First-principles data

[HISS] Ag₃SbS₂Te₂ [C2]: unit cell volume (16 atoms) = 454.6 Å³, volume per atom = 28.41 Å³
[DFT-PBEsol] SnCaRb₂O₄ [P2/m]: unit cell volume (8 atoms) = 126.2 Å³
[DFT-PBEsol] ZnCaSr₃Ba [I4/mmm]: unit cell volume (Z = 4) = 1026 Å³
[vdW-DF-C09] NbAs₂ [I4/mmm]: unit cell volume = 101.2 Å³, number of formula units Z = 2
[r2SCAN+U] ZnMnF5 [P21/c]: unit cell volume = 345.0 Å³, number of atoms in the cell = 28
[DFT-r2SCAN] SrYZn2Ga2 [P-3m1]: unit cell volume = 134.1 Å³, number of atoms in the cell = 6
[rVV10] AsSeCl [C2/m]: unit cell volume = 304.0 Å³, number of atoms in the cell = 12
[DFT-r2SCAN] Cu₂NiMn [I-4m2]: unit cell volume = 94.40 Å³, number of atoms in the cell = 8
[PW91] LaSb5O12 [R-3m]: unit cell volume (hexagonal axes, 54 atoms) = 792.0 Å³
[DFT-r2SCAN] rutile-type ZrO₂: unit cell volume (6 atoms) = 77.31 Å³, volume per atom = 12.88 Å³
[r2SCAN+SOC] ScBN₂ [R3m]: unit cell volume (hexagonal axes, Z = 3) = 120.0 Å³, volume per atom = 9.999 Å³
[DFT-r2SCAN] BaCd2O3 [P-3m1]: unit cell volume (Z = 1) = 91.80 Å³